{"compound": "Pt5Cu3", "space_group": "R-3m", "method": "DFT-r2SCAN", "E_hull [meV/atom]": 2, "cohesive energy per atom [eV per atom]": 5.17, "DOS(E_F) [per eV per atom]": 0.51, "band value of the electronic specific heat coefficient [mJ/(mol K²)]": 9.60, "density [g/cm3]": 17.2, "energy of formation including the spin-orbit interaction [eV per atom]": -0.152}